Calculated properties

Task: estimate the DFT-HSE06 result for Ta2MoSe4Te2 [No. 156] (-1.2% uniaxial deformation along [11-20]).
Answer: calculated band gap E_g 0.00 eV

Q: What does DFT-r2SCAN give for LaIn3 [No. 221]?
A: The electrical resistivity at 300 K is 18.0 micro-ohm cm.
Experimentally, it has a resistivity of 15.7 μΩ cm (AuCu3 type, single crystal, 300 K, four-probe dc).

Task: estimate the DFT-r2SCAN result for Sr3CoTaO7 [No. 41].
Answer: AFM ordering temperature (T_N) 236 K, T_MF 557 K, Weiss constant θ -495 K, total magnon bandwidth W_mag 87 meV and max. magnon speed 33 km/s

Q: What does MACE-MPA-0 (machine-learned potential) give for SrSn3O4 [No. 190] (remark: without LO-TO splitting)?
A: The highest optical phonon frequency at Γ is 551 1/cm.